1. Ir₄Fe₃Si (R3̄m): r2SCAN net moment per formula unit 0.00 μB
2. CuNi₁₅La₄₇C (Cm): r2SCAN (remark: the magnetic order is undecided) net moment per formula unit 0.88 μB
3. FeMn₃Hf₂ (P6₃/mmc): r2SCAN net moment per formula unit 9.63 μB
4. HgLi₂O₂ (I4/mmm): r2SCAN net moment per formula unit 0.00 μB
5. Fe₃K₄Cl₁₂ (I4/mmm): r2SCAN+U+rVV10 net moment per formula unit 0.00 μB
6. Ca2Pd2O5 (Pnma): r2SCAN net moment per formula unit 0.00 μB
7. Zr2TiMo4CrN3 (P4/mmm): PBEsol net moment per formula unit 0.00 μB
8. ZrMg₃O₅ (Pca2₁): r2SCAN net moment per formula unit 0.00 μB
9. V₆BaO₁₁ (P6₃/mmc): B3LYP net moment per formula unit 10.00 μB
10. LiKS (P6₃/mmc): r2SCAN net moment per formula unit 0.00 μB
11. tetragonal potassium manganese trifluoride (I4/mcm): r2SCAN+U net moment per formula unit 0.00 μB
12. Rh₂Sc₇Se₂ (Imm2): r2SCAN+rVV10 net moment per formula unit 0.00 μB
13. ZnRuSr₂O₆ (C2/m): HSE06 net moment per formula unit 2.0 μB
14. PbCs₄Cl₆ (R3̄c): r2SCAN+rVV10 net moment per formula unit 0.00 μB
15. CoLaCa (C2/m): r2SCAN+rVV10 net moment per formula unit 0.00 μB
16. orthorhombic La-327 (Cmcm): r2SCAN (remark: other calculations of this phase find no net moment) net moment per formula unit 3.0 μB